| crystal | space group | method | remark | result |
|---|---|---|---|---|
| trigonal Zr₃Se₂Br₆ | P-3m1, trigonal | r2SCAN+rVV10 | - | unit cell volume 306.1 Å³; number of formula units Z 1 |
| Ag9Au | Pmmm | DFT-PBEsol | - | volume of the unit cell 167.0 Å³; number of atoms in the cell 10; volume per atom 16.70 Å³ |
| KAg7(P2O7)4 | C2 | DFT-r2SCAN | - | unit cell volume (88 atoms) 1125 Å³ |
| tetragonal InAlAg₂La | P4/mmm, tetragonal | MACE-MPA-0 (machine-learned potential) | doubtful: it relaxed to a cell whose proportions differ from the given one's by over 8% | volume of the conventional unit cell (Z = 2) 236.2 Å³; volume per atom 23.62 Å³ |
| orthorhombic DyK₂Cl₅ | Pnma, orthorhombic | r2SCAN+rVV10 | - | cell volume (Z = 4) 826.9 Å³; volume per atom 25.84 Å³ |
| orthorhombic HfCuCsTe₃ | Cmcm, orthorhombic | DFT-r2SCAN | - | volume of the conventional unit cell (Z = 4) 783.4 Å³ |
| LaZnCd | P63/mmc | DFT-HSE06 | - | conventional cell volume (6 atoms) 151.7 Å³; volume per atom 25.28 Å³ |
| trigonal ordered Ga₀.₁₂₅Al₀.₈₇₅P | P3m1, trigonal | r2SCAN+rVV10 | - | cell volume V (16 atoms) 326.7 Å³; volume per atom 20.42 Å³ |
| trigonal Zn₄Ta₂N | P3, trigonal | DFT-r2SCAN | - | cell volume V 869.4 Å³; number of formula units Z 9 |
| Be2(SO4)F2 | C2 | DFT-r2SCAN | - | volume of the unit cell (Z = 2) 191.5 Å³ |
| trigonal ordered GaSe₀.₇₅S₀.₂₅ | P3m1, trigonal | PBE+D3(BJ) | - | unit cell volume (8 atoms) 190.6 Å³ |
| Zn4P2S | P4/mmm | DFT-PBEsol | - | unit-cell volume (7 atoms) 120.2 Å³ |
| orthorhombic B₄PAsSb₂ | Pmm2, orthorhombic | DFT-PBEsol | - | conventional cell volume (Z = 1) 121.0 Å³; volume per atom 15.13 Å³ |
| ilmenite SnCdO₃ | - | r2SCAN+rVV10 | - | volume of the conventional unit cell (hexagonal axes, Z = 6) 386.0 Å³ |
| TiRe4N3 | P63/mmc | DFT-r2SCAN | - | volume of the unit cell (Z = 4) 349.8 Å³ |
| scheelite SrWO4 | I41/a | MACE-MPA-0+D3(BJ) (machine-learned potential) | - | cell volume 360.6 Å³; number of atoms in the cell 24 |
| TlBiS2 | C2/c | r2SCAN+rVV10 | - | unit cell volume 438.9 Å³; number of formula units Z 4 |
| perovskite YTiO3 | Pnma | r2SCAN+rVV10 | - | cell volume (Z = 4) 228.2 Å³; volume per atom 11.41 Å³ |
| Na2TlAsO4 | I-42m | SevenNet-l3i5 (machine-learned potential) | - | unit-cell volume 263.6 Å³; number of formula units Z 2 |
| monoclinic BiTlP₂S₆ | P2₁, monoclinic | r2SCAN+rVV10 | - | unit cell volume 476.4 Å³; number of atoms in the cell 20 |
| BaUTiO6 | P21/c | DFT-r2SCAN | - | cell volume V (Z = 4) 556.9 Å³; volume per atom 15.47 Å³ |
| cubic Cu₃AsS₄ | P-43m, cubic | PET-MAD-S 1.6 (machine-learned potential) | - | cell volume 145.5 Å³; number of atoms in the cell 8; volume per atom 18.19 Å³ |
| hexagonal PtBaSb | P6₃/mmc, hexagonal | r2SCAN+rVV10 | - | conventional cell volume 176.1 Å³; number of atoms in the cell 6 |
| Zn2Hf2BiSb | Imma | DFT-HSE06 | - | unit cell volume 523.4 Å³; number of formula units Z 4 |